Simulation summary

K8Br4Cl3 (space group C2/m) by r2SCAN+rVV10 → number of interstitial electrons per formula unit 0.52
Sc4C2Se (space group Cmcm) by DFT-r2SCAN → number of interstitial electrons per formula unit 0.12
Y12Co5Te (space group Immm) by DFT-r2SCAN → number of interstitial electrons per formula unit 1.17
SrY7 (space group Fm-3m) by DFT-r2SCAN → number of interstitial electrons per formula unit 0.37
Sr6Sb2N (space group P21/c) by r2SCAN+rVV10 → number of interstitial electrons per formula unit 0.84
Ca8SnN2 (space group Immm) by r2SCAN+rVV10 → number of interstitial electrons per formula unit 1.91
Sc5Si2As (space group I4/mcm) by DFT-r2SCAN → number of interstitial electrons per formula unit 0.22